[r²SCAN + spin-orbit coupling] CoMn3Ta2 (space group R-3m): magnetic anisotropy constant = 9.32 MJ/m³, magnetic anisotropy energy = 1.2 meV per magnetic atom, magnetic anisotropy field = 22 T, magnetic hardness parameter = 3.23, bound on the energy product = 223 kJ/m³, spin magnetisation = 1.06 T
[r²SCAN + spin-orbit coupling] IrRh5Fe6 (space group Immm): magnetic anisotropy constant = 0.44 MJ/m³, magnetic anisotropy energy = 0.074 meV per magnetic atom, magnetic anisotropy field = 0.58 T, magnetic hardness parameter = 0.39, bound on the energy product = 613 kJ/m³, spin magnetisation = 1.91 T
[r²SCAN + spin-orbit coupling] AlVNb6 (space group Cmmm): magnetic anisotropy constant = 0.15 MJ/m³, magnetic anisotropy energy = 0.13 meV per magnetic atom, spin magnetisation = 0.11 T
[r²SCAN + spin-orbit coupling] BaCrRuP2 (space group I-4m2): magnetic anisotropy constant = 0.77 MJ/m³, magnetic anisotropy energy = 0.48 meV per magnetic atom
[r²SCAN + spin-orbit coupling] AuCuPdTi (space group I-4m2): magnetic anisotropy constant = 0.14 MJ/m³, spin magnetisation = 0.12 T
[r²SCAN + spin-orbit coupling] MnRbCs2Cl6 (space group I4/mmm): magnetic anisotropy constant = 0.21 MJ/m³, magnetic anisotropy energy = 0.42 meV per magnetic atom, spin magnetisation = 0.15 T
[r²SCAN + spin-orbit coupling] Rh8Fe (space group I4/mmm): magnetic anisotropy constant = 1.63 MJ/m³, magnetic anisotropy energy = 1.2 meV per magnetic atom, spin magnetisation = 0.17 T
[r²SCAN + spin-orbit coupling] Al5CrSc (space group P4/mmm): magnetic anisotropy constant = 0.033 MJ/m³, magnetic anisotropy energy = 0.025 meV per magnetic atom
[r²SCAN + spin-orbit coupling] IrFe4Ti5 (space group P4/mmm): magnetic anisotropy constant = 0.55 MJ/m³, magnetic anisotropy energy = 0.12 meV per magnetic atom, spin magnetisation = 0.16 T
[r²SCAN + spin-orbit coupling] Pd14NiMn (space group P4/mmm): magnetic anisotropy constant = -0.52 MJ/m³, magnetic anisotropy energy = -0.38 meV per magnetic atom, spin magnetisation = 0.49 T
[r²SCAN + spin-orbit coupling] Ir4NiFe3 (space group I4/mmm): magnetic anisotropy constant = 12.4 MJ/m³, magnetic anisotropy energy = 2.0 meV per magnetic atom
[r²SCAN + spin-orbit coupling] Sc2MnPt3Si4 (space group P-4m2): magnetic anisotropy constant = 1.72 MJ/m³, magnetic anisotropy energy = 1.7 meV per magnetic atom